[r2SCAN+SOC] ZrCuSiAs-type LaZnAsO (remark: The undoped crystal's own electrons and holes change the coefficient by 10 μV/K or more up to 10¹⁸ per cm³ at 900 K, and the second set's often at heavier doping and lower temperature too. Those values hang on the gap, and on giving electrons and holes the same relaxation time. r2SCAN usually makes a gap too narrow. HSE06 gives these bands a gap of 1.21 eV): undoped Seebeck coefficient (a, 600 K) = -262 μV/K, undoped Seebeck coefficient (a, 900 K) = -174 μV/K, undoped Seebeck coefficient (c, 600 K) = -298 μV/K, undoped Seebeck coefficient (c, 900 K) = -215 μV/K
[r2SCAN] Co1 Ni4 Pd1 (space group P3m1, trigonal): net moment = 0.86 μB/atom
[r2SCAN with HSE06 band edges] Ba2 Ca1 F6 (space group Immm, orthorhombic), fluorine self-interstitial, in the growth that favours it most: formation energy with Fermi level in mid gap = -1.44 eV
[HSE06] Sc2AuCd (space group P4/mmm): computed band gap = 0.00 eV